First-principles data

crystal	symmetry	case	functional	remark	result
CaRhPt intermetallic	Imma, orthorhombic	-	r2SCAN	metallic, and in good metals electrons carry most of the heat	bulk-to-shear modulus ratio 2.08; longitudinal sound velocity 4.80 km/s; speed of sound (transverse waves) 2.60 km/s; average speed of sound 2.90 km/s; θ<sub>D</sub> 329 K; κ<sub>min</sub> 0.81 W/mK
SrZn<sub>2</sub>Al<sub>6</sub> intermetallic	P4/mmm, tetragonal	-	r2SCAN	-	shear modulus 31.4 GPa; E 82.1 GPa; Poisson's ratio (μ) 0.31; ρ<sub>calc</sub> 3.81 g/cm3; modulus of hydrostatic compression 71.1 GPa; A^U 0.58
calcium tungsten oxide (Ca<sub>2</sub>WO<sub>5</sub>)	C2, monoclinic	-	LDA	doubtful: it includes the strain energy of another functional's geometry	formation energy per atom -3.05 eV atom⁻¹
L10 AuCu	P4/mmm, tetragonal	(101) slab, t<sub>film</sub> = 19.9 Å	WC	-	density of states within about 0.2 eV of the Fermi energy 0.281 states/eV per atom
magnesium mercury selenide (MgHgSe<sub>2</sub>)	P-4m2, tetragonal	point defect Li<sub>Hg</sub>	r²SCAN+rVV10 with HSE06 band edges	-	(1+/1−) transition level above the valence band 0.22 eV; (1+/1−) transition level below the conduction band 1.29 eV
magnesium niobium oxide (Mg<sub>3</sub>Nb<sub>6</sub>O<sub>11</sub>)	P-3m1, trigonal	-	DD-RSH-CAM	-	theoretical largest energy gap near the Fermi level 1.586 eV; theoretical occupied-unoccupied gap 1.586 eV
Ga2SiS	I-42d	-	r²SCAN+SOC	-	relaxation-time-normalized electrical conductivity of the undoped crystal at 900 K 0.00078 ×10¹⁸ per Ω m s
As<sub>4</sub>SiSr<sub>4</sub>	P-43n, cubic	-	r²SCAN+rVV10	-	bulk modulus K 49 GPa
Sr6Ni3O11	Immm	-	r2SCAN	-	largest atomic magnetic moment 0.60 μB; saturation magnetization 0.00 T; FM stabilisation energy against the most favourable competing order -85.7 meV per magnetic atom
indium chromium chloride (InCrCl<sub>6</sub>)	C2, monoclinic	300 K	r²SCAN+U+rVV10	-	median group velocity of heat-carrying phonons along the direction of highest thermal conductivity 2.0 km/s; median lifetime of heat-carrying phonons along the direction of highest thermal conductivity 15 ps
CrP2O6	C2/c	-	r²SCAN+U shifted to the HSE06 gap	-	index of refraction for c-polarized light (589 nm) 1.62; b-axis refractive index at 589 nm 1.66; index of refraction for 589 nm light polarized perpendicular to the bc-plane 1.68
magnesium hydride (MgH<sub>2</sub>)	Pbca, orthorhombic	-	r2SCAN	-	electric field gradient (EFG) V<sub>zz</sub> at magnesium nuclei 0.89 ×10²¹ V/m²; η<sub>Q</sub>(Mg) 0.24; modulus of the magnesium nuclear quadrupole coupling e²Qq/h 4.28 MHz; highest Mg NQR frequency 1.27 MHz
hcp Sn	P63/mmc	-	r2SCAN	-	bulk resistivity × MFP, c direction 6.631 10⁻¹⁶ Ω m²
barium titanium antimonide (Ba<sub>4</sub>TiSb<sub>4</sub>)	P4<sub>2</sub>/nmc, tetragonal	point defect Sb<sub>i</sub>	r²SCAN+rVV10 with HSE06 band edges	further charges may be stable	ZPL position for electron capture by a center of charge +1 0.55 eV; d<sub>FC</sub> (electron capture, initial charge state +1) 0.29 eV
potassium vanadium arsenide (K<sub>2</sub>VAs<sub>2</sub>)	Ibam, orthorhombic	-	r²SCAN+SOC	-	orbital moment μ<sub>L</sub> of V for spins parallel to the c axis -0.038 μB; m<sub>orb</sub>(V) for M ∥ [140] -0.013 μB
yttrium bismuth sulfide (Y<sub>2</sub>BiS)	R-3m, rhombohedral	-	r²SCAN+rVV10	-	reflectance dip wavelength 610 nm; reflectance at the dip 31 %